Computed values

Cu2SnTe3 (space group Imm2)
functional: HSE12s
remark: doubtful
calculated smallest direct gap: 0.401 eV

barium metatantalate (BaTa2O6) (space group P4/mmm)
functional: LC-ωPBE
calculated smallest direct gap: 9.309 eV
lab value: BaTa2O6 (tetragonal, P4/mbm): band gap 3.8 eV

osmium tetraphosphide (OsP4) (space group C2221)
functional: BLYP
calculated smallest direct gap: 1.040 eV
lab value: OsP4 (h, triclinic, P-1): band gap 0.6 eV (powder, 450 to 500 K, thermal gap, twice the resistivity activation energy, resistivity vs temperature)

BiO5Ta (space group P4/n)
functional: DD-r2SCANH+SOC
calculated smallest direct gap: 2.522 eV

GaAl3As4 (space group P-43m), +1.5% biaxial strain in the (001) plane
functional: HSE
calculated smallest direct gap: 1.933 eV
lab value: unstrained Ga0.25Al0.75As (alloy, F-43m): smallest direct gap 2.42 eV (300 K, Schottky barrier photoresponse)

ordered CdS0.5Se0.5 (space group Pmmn)
functional: HSE
calculated smallest direct gap: 0.795 eV

Br2CsFSn (space group P21/m), pressurized to 3 GPa
functional: HSE
calculated smallest direct gap: 3.661 eV

CaSn2Te3 (space group P-3m1), +2% equibiaxial strain in (0001)
functional: BEEF-vdW
calculated smallest direct gap: 0.731 eV

FPS3 (space group Pc), +3.6% equibiaxial strain in (100)
functional: revPBE0
calculated smallest direct gap: 4.208 eV

ordered CdSe0.5Te0.5 (space group R3m)
functional: HSE
calculated smallest direct gap: 0.990 eV

InAl3Sb4 (space group P-43m)
functional: mBJ
calculated smallest direct gap: 1.419 eV

lead sulfide (PbS) (space group Amm2), +1% equibiaxial strain in (001)
functional: r²SCAN
calculated smallest direct gap: 0.664 eV
lab value: unstrained PbS (rocksalt, Fm-3m): smallest direct gap 0.41 eV (300 K, direct)

La2SeO5 (space group Aem2)
functional: r2SCAN+rVV10
calculated smallest direct gap: 3.835 eV

Sr2Hf3S8 (space group C2/m), at 4 GPa
functional: HSE
calculated smallest direct gap: 2.599 eV

La2S2Te (space group I4/mmm)
functional: HSE
calculated smallest direct gap: 1.991 eV
median energy of the optical transitions: 4.864 eV

Bi3CuO6 (space group P2/m)
functional: r²SCAN
calculated smallest direct gap: 0.797 eV

Zn4As2IBr (space group I-4), -1.6% biaxial strain in the (100) plane
functional: evGW0@r2SCAN
calculated smallest direct gap: 2.502 eV

Br2Cl2CsLu (space group R3m), pressurized to 1.5 GPa
functional: HSE06@PBE
calculated smallest direct gap: 5.898 eV

Cl6Ge2Pb (space group C2/m)
functional: rev-vdW-DF2
calculated smallest direct gap: 2.710 eV

ordered Ga0.25Al0.75As0.25P0.75 (space group P3m1)
functional: HSE
calculated smallest direct gap: 2.322 eV

cadmium silicon phosphide (CdSiP2) (space group Pna21), at the lattice parameters of ZnSiP2
functional: HSE
calculated smallest direct gap: 2.573 eV
lab value: unstrained CdSiP2 (I-42d): smallest direct gap 2.71 eV (300 K, reflectance spectra)

Br3CdCl3RbSb (space group P1), +0.8% axial strain in the [100] direction
functional: HSE
calculated smallest direct gap: 3.968 eV

ordered Hf2Zr0.5Ti0.5N2O3 (space group Cm), pressurized to 2 GPa
functional: M06-2X
calculated smallest direct gap: 6.737 eV
median energy of the optical transitions: 11.96 eV

silver aluminate (AgAlO2) (space group P63/mmc), +1.5% axial strain in the [1-100] direction
functional: OFR2
calculated smallest direct gap: 2.681 eV